DFT results

Task: estimate the DFT-r2SCAN result for K3TbP2O8 in P21/m.
Answer: heat capacity per unit mass at constant volume and 298 K 0.541 kJ/(kg K)